Calculated properties

W₂MoN₆ (I4₁/amd)
functional: DFT (r2SCAN)
magnetization M: 0.00 μB/atom

AgAuAl₂Te₄ (I4̄)
functional: r2SCAN+rVV10
ΔHf: -0.35 eV per atom

ordered MgVI₀.₅Br₃.₅ (Cm)
functional: HLE17
remark: not the ground state
magnetization M: 0.50 μB/atom

Sr2ScF7 (P21/c)
functional: DFT (r2SCAN)
effective LO phonon energy ħω_LO: 50 meV

In₄NPSbAs (I4̄)
functional: DFT (r2SCAN)
lowest zone-centre optic mode frequency (negative when imaginary): 57.13 cm^-1

Nb₂FeNi₃ (P6₃/mmc)
functional: DFT (r2SCAN)
volume magnetization μ0M: 0.61 T
spin polarization at the Fermi level: 45 %

L12 TiIr3 (Pm-3m)
functional: DFT (r2SCAN)
1D u_rms(Ti) at 0 K: 0.040 Å
1D u_rms(Ir) at 0 K: 0.026 Å

ordered Sn₀.₁₂₅Ge₀.₈₇₅ (Pm)
functional: DFT-LDA
electronic density of states near the Fermi level (within about 0.4 eV): 0.076 states/eV per atom

U₅O₁₂Cl (Pmma)
functional: r2SCAN+U
avg. Bader vol. (U): 15.4 Å3
avg. Bader vol. (O): 15.5 Å3
avg. Bader vol. (Cl): 28.0 Å3

MgNb₄VO₁₂ (P1)
functional: r2SCAN+U
magnitude of e²qQ/h at the V site: 1.30 MHz
highest zero-field quadrupole resonance frequency of the V nuclei: 0.278 MHz

Ba₂ZnHfS₅ (Cmc2₁)
functional: r2SCAN + spin-orbit coupling
remark: The undoped crystal's own electrons and holes change the coefficient by 10 μV/K or more up to 10¹⁸ per cm³ at 900 K, and the second set's often at heavier doping and lower temperature too. Those values hang on the gap, and on giving electrons and holes the same relaxation time. r2SCAN usually makes a gap too narrow. HSE06 gives these bands a gap of 1.90 eV
thermoelectric power of the undoped crystal at 900 K: -543 μV/K

ordered In₀.₅Al₀.₅BSbP (Pmm2)
functional: BLYP
electronic density of states near the Fermi level (within about 0.4 eV): 0.347 states/eV per atom